Calculated properties

orthorhombic MnNi3Ga (space group No. 65) by DFT-r2SCAN → average volume per atom 11.6 A^3/atom
orthorhombic LuSn2 (space group No. 63) by DFT-r2SCAN → resistivity–mean free path product along the worst axis 19.0 ×10⁻¹⁶ Ω m²